Calculated properties

r²SCAN gives Zr₆NbIn₅ (Cmmm) a NN Zr–In separation of 3.00 Å and a NN Zr–Nb separation of 3.02 Å.

r²SCAN predicts that Ca₂MgN₂ (P2₁/c) has a NN Mg–N separation of 2.12 Å and a NN Ca–N separation of 2.38 Å.